Computed values

According to r²SCAN shifted to the HSE06 gap, NaBaP3O9·3H2O (space group No. 2) has an energy at which direct absorption first reaches 1 per micrometre of 7.86 eV, a calculated onset–gap separation (E_onset − E_gap) of 0.64 eV, an energy at which direct absorption first reaches 10 per micrometre of 8.97 eV, an α_dir(589 nm) of 0.00 per μm and an ideal solar cell efficiency for a 0.5 μm thick absorber with direct absorption only of 0.0 %.
At the r²SCAN+rVV10 with HSE06 band edges level, Fm-3m MgO(100) on I41/amd ScPO4(110) shows a VBO (MgO − ScPO4) of 1.73 eV and a CBO (MgO − ScPO4) of 1.72 eV.
At the r2SCAN level, Cs2SeI4 (space group No. 139) (-3% biaxial strain in the (001) plane) shows a calculated direct band gap of 1.798 eV.
According to HSE06, as a correction to r²SCAN+rVV10, the (010) surface of Cs4Sb2O5 (space group Cm) has a surface IP (HSE06) of 5.31 eV and a HSE06 electron affinity of the most stable surface of 1.51 eV.
According to r2SCAN, Be on Ga's site next to Be on Ga's site in wurtzite GaN (space group P63mc) has a binding energy Eb for Be_{Ga}′ + Be_{Ga}^{×} ⇌ (Be_{Ga}-Be_{Ga})′ (positive means attraction) of 0.26 eV and a binding energy Eb for Be_{Ga}′ + Be_{Ga}′ ⇌ (Be_{Ga}-Be_{Ga})′′ (positive means attraction) of -0.54 eV.
According to r2SCAN, the (001) face of Y-Co compound Y3Co (space group No. 62) (12.3 Å film) has an E_vac − EF of 3.3 eV.
At the r2SCAN level, GeTiO4 (space group Pmc21) shows a frequency of the lowest Γ-point optical mode (negative values denote imaginary frequencies) of 92.84 1/cm, a lattice thermal conductivity at 300 K, averaged over x, y and z of 9.022 W m⁻¹ K⁻¹ and a mean phonon thermal conductivity κph at 300 K, excluding phonon-isotope scattering of 9.088 W m⁻¹ K⁻¹.
According to r2SCAN, orthorhombic SnAg3 (+2% biaxial strain in the (001) plane, other dimensions held) has a DOS near EF (about ±0.2 eV) of 0.251 states/eV per atom, an E_strained − E_unstrained of 8.591 meV/atom and a mean in-plane normal stress in the tension-positive convention of 3.407 GPa.
According to r2SCAN, the yttrium aluminum nitride Y3AlN (space group No. 221) has an average Bader volume per Y atom of 17.4 Å^3, an average Bader volume per Al atom of 40.9 Å^3 and an average Bader volume per N atom of 15.6 Å^3.
According to PBEsol, HfWO5 (space group Pm) (remark: doubtful) has a harmonic mean of the directional hole effective masses of 2.401 m0.
At the strained cells' stresses (r²SCAN) level, the La-Ni-Bi compound LaNiBi (space group No. 216) (temperature: 900, bands: hse06, carriers: electrons, doping: 19) shows an input longitudinal modulus for the AMSET calculation of 130 GPa.
According to r2SCAN, the rhodium iridium germanide RhIr3Ge4 (space group No. 6) has an elastic modulus c11 of 378 GPa, an elastic modulus c12 of 154 GPa, an elastic modulus c13 of 133 GPa, an elastic modulus c22 of 175 GPa, an elastic modulus c23 of 154 GPa and an elastic modulus c33 of 267 GPa.
According to r2SCAN, the lithium calcium thallium nitride Li2Ca7TlN2 (space group No. 65) has a number of electrons per f.u. not assigned to any atom of 3.56.
At the r2SCAN level, Al2GeO4 (space group No. 40) shows a Froehlich coupling parameter of the electron polaron of 2.72, a conduction-band polaron binding energy of 194 meV, an electron polaron effective mass of 1.7 m0, a hole Fröhlich coupling constant of 4.92, a stabilisation energy of the hole polaron of 364 meV and an average ħω_LO of 69 meV.
At the r²SCAN+rVV10 level, the lanthanum yttrium telluride La4YTe5 (space group No. 87) shows a λ_dip (reflectance) of 480 nm and a reflectivity at the bottom of the spectral dip of 11 %.
According to r2SCAN, Ca2PdGa7 (space group P-4m2) has a ΔEf of -0.5 eV/atom.
At the r2SCAN level, SrNi5P3 (space group Cmcm) shows an ε1 at 633 nm of -0.98 and an imaginary part of the dielectric function at 633 nm of 18.
At the r²SCAN+rVV10 level, C10H4N4S4 (space group No. 14) shows a CBM effective mass of 5.00 m0.
At the r²SCAN+rVV10 level, PrAsTe (space group Pnma) shows a CBM effective mass of 0.20 m0.
According to PBEsol, the lithium barium phosphide Li4BaP2 (space group No. 166) has a frequency of the lowest Γ-point optical mode (negative values denote imaginary frequencies) of 90.00 1/cm, an average ε∞ of 8.560, a lattice thermal conductivity at 300 K, averaged over x, y and z of 3.285 W m⁻¹ K⁻¹, a lattice thermal conductivity perpendicular to the c axis at 300 K of 3.604 W m⁻¹ K⁻¹, a lattice thermal conductivity κL along c at 300 K of 2.648 W m⁻¹ K⁻¹ and a mean phonon thermal conductivity κph at 300 K, excluding phonon-isotope scattering of 3.328 W m⁻¹ K⁻¹.
At the r2SCAN level, the strontium zirconium nitride SrZr2N3 (space group No. 164) shows a modulus of rigidity of 134 GPa and an elastic modulus of 325 GPa.
According to r2SCAN, the Ti-Nb-Ga-Al compound TiNbGaAl (space group No. 47) (+2% biaxial strain in the (100) plane, other dimensions held) has a DOS near EF (about ±0.2 eV) of 0.539 states/eV per atom, a ⟨vF⟩ of 4.967 10⁵ m/s, an E_strained − E_unstrained of 11.67 meV/atom and a mean in-plane normal stress in the tension-positive convention of 5.467 GPa.
According to r2SCAN, niobium pyrophosphate (space group No. 29) has an energy above the ground-state hull of 31 meV/atom, a cohesive energy of the solid of 5.78 eV/atom and a volumetric mass density of 3.05 g/cm^3.
At the r2SCAN level, TaCu3S2Te2 (space group No. 35) (at 6 GPa) shows a frequency of the lowest Γ-point optical mode (negative values denote imaginary frequencies) of 65.86 1/cm, an average ε∞ of 8.538 and a static refractive index n(0) averaged over directions of 2.922.
At the r2SCAN level, the chromium aluminum boride CrAlB4 (space group No. 71) shows a Cr-site Vzz of -3.42 ×10²¹ V/m², a Cr-site field-gradient asymmetry parameter of 0.48, an absolute value of the nuclear quadrupole coupling constant of chromium of 12.4 MHz, a max. NQR freq. (Cr) of 6.44 MHz, an Al-site Vzz of 0.51 ×10²¹ V/m² and an Al-site field-gradient asymmetry parameter of 0.00.
At the AM05 level, lithium antimonide (space group No. 225) shows a frequency of the lowest Γ-point optical mode (negative values denote imaginary frequencies) of 189.5 1/cm.
According to r²SCAN shifted to the HSE06 gap, the sodium silver actinium fluoride NaAg2AcF8 (space group No. 97) has a refractive index for 589 nm light polarised normal to the c axis of 1.62 and a c-axis refractive index at 589 nm of 1.72.
According to r2SCAN, Mo3Lu on amorphous HfO2 (remark: a learned potential made the glass) has a work function of the separated electrode of 3.26 eV and an unrelaxed W_sep of 3.30 J m-2.
At the r²SCAN and PBEsol+U level, CoCu2Sr2O2S2 (space group No. 139) shows an ε∞ of 7.18, a lattice contribution to the static dielectric constant of 10.2, an optical index n of 2.68, a birefringence Δn of 0.113, a normal-incidence reflectance below the band gap of 0.208 and an electronic dipole polarizability of 22.7 Å³ per formula unit.
At the r²SCAN+rVV10 with HSE06 band edges level, antisite S on the Ge sublattice in Ge4SeS3 (space group No. 2) (site 2i at 0.24 0.86 0.37, in the growth that favours it most) shows a formation energy (EF = Eg/2) of 1.79 eV.
At the r²SCAN+rVV10 level, melt-quenched amorphous AlNbOx (Al:Nb = 59:41) (remark: a learned potential made the glass) shows a gravimetric density of 4.023 g/cm^3, a Young's modulus E of 116.049 GPa, a ⟨CN_cation⟩ of 5.059, an average distance between bonded atoms of 1.884 Å and an E_form of -3.037 eV/atom.
According to r²SCAN+rVV10 shifted to the HSE06 gap, the strontium mercury bromide SrHg2Br6 (space group No. 12) has a zero-frequency electronic refractive index of 2.05, an ε∞ of 4.21, a refractive index n (λ = 589 nm) of 2.19, a Δn(λ → ∞) of 0.213, a refractive-index anisotropy at 589 nm of 0.286 and an energy at which direct absorption first reaches 1 per micrometre of 2.54 eV.